Calculated properties

## KRbPdH2 (space group Cmcm)
r2SCAN results
formation energy from the elements: -0.30 eV/atom

## Al2InB2N5 (space group Imm2)
r2SCAN results
remark: doubtful
harmonic average of the effective mass of holes over crystal directions: 0.770 m_0

## SrAl2TeO6 (space group C2/c)
r2SCAN results
Frohlich constant for electrons: 4.31
Eb (electron polaron): 302 meV
conduction-band polaron mass: 7.0 m_0
hole polaron coupling constant (Froehlich alpha): 8.21
mean polar LO phonon energy: 65 meV

## calciborite (calcium metaborate) (space group Pccn)
r2SCAN results
ρ: 2.89 g/cm³
E_hull (compound itself excluded from the hull): -11 meV per atom
cohesion energy: 6.59 eV/atom
measured: density = 2.88 g/cm³ (calciborite, directly measured, natural mineral)